Q: What does r²SCAN give for the Hf₂ZrB₆(112̄6) surface [P6/mmm]?
A: The surface energy is 3.1 J/m2.

Q: What does r²SCAN give for Sc₃CuSi₃ [C2/m]?
A: The nearest neighbours (Cu–Si) is 2.34 Å, the nearest neighbours (Si–Si) is 2.42 Å and the nearest neighbours (Sc–Si) is 2.73 Å.

Task: estimate the PBEsol result for Rb3LuBr6 [R-3].
Answer: mean electron mass 0.37 m_e

Task: estimate the r²SCAN result for Ca₂Ni₃IrGa₄ [P4̄m2].
Answer: mean Bader charge (Ca) 1.41 e, mean Bader charge (Ni) -0.59 e, mean Bader charge (Ir) -1.23 e and mean Bader charge (Ga) 0.04 e

Q: What does r²SCAN+rVV10 give for Sr₅YSe₆ [C2/m]?
A: The permittivity at 633 nm (ε1) is 3.6 and the permittivity at 633 nm (ε2) is 0.34.

Task: estimate the HLE17 result for TiVSn2S8 [P-3m1] (-2.4% biaxial strain in the (0001) plane).
Answer: net moment 0.1 μB/atom

Task: estimate the r²SCAN+rVV10 shifted to the HSE06 gap result for Ba2TeSe [R3m].
Answer: onset of direct absorption at 1 per μm 2.97 eV, calculated onset above band gap 0.29 eV, onset of direct absorption at 10 per μm 3.16 eV, direct absorption at 589 nm 0.00 per μm and efficiency of an ideal solar cell 0.5 μm thick by direct absorption 4.3 %

Q: What does r²SCAN give for a pair made of a La-for-Zr substitution and a F-for-O substitution in zirconium silicate (ZrSiO₄) [I4₁/amd]?
A: The lowest energy found relative to the nearest pair (charge 0, 4.06 Å apart) is 0.39 eV, the lowest energy found relative to the nearest pair (charge 0, 4.25 Å apart) is 0.31 eV, the lowest energy found relative to the nearest pair (charge 0, 4.37 Å apart) is 0.38 eV, the lowest energy found relative to the nearest pair (charge 0, 4.55 Å apart) is 0.17 eV and the lowest energy found relative to the nearest pair (charge 0, 4.91 Å apart) is 0.32 eV.